PBEsol, harmonic run on barium aluminum telluride BaAl2Te4 [#97], element: Ba finished: PBEsol first phonon gap edge ratio (upper/lower, 1 if gapless) = 1.79, ZPE (PBEsol) = 26.1 meV atom⁻¹, S_vib (298 K, PBEsol) = 295.4 J/(mol K), average Ba vibrational frequency (PBEsol) = 74 cm⁻¹, mean force constant of Ba (PBEsol) = 50 N/m, single-axis r.m.s. vibration amplitude of barium at 0 K calculated with the PBEsol functional = 0.0444 angstrom